When Mo6RhPd in Pm-3, cubic is calculated with r²SCAN, the volume of the unit cell (Z = 1) is 122.3 Å³. When SrZn2F6 in P-31m is calculated with GGA-PBEsol, the volume of the unit cell (9 atoms) is 126.9 Å³ and the volume per atom is 14.10 Å³. When PtNiGe2 in P21/m, monoclinic is calculated with PET-MAD-S 1.6 (machine-learned potential), the volume of the unit cell is 119.4 Å³, the number of atoms in the cell is 8 and the volume per atom is 14.92 Å³. When HgZnS2 in R3m is calculated with Stillinger-Weber (force field), the cell volume (hexagonal axes) is 267.8 Å³ and the number of formula units Z is 3.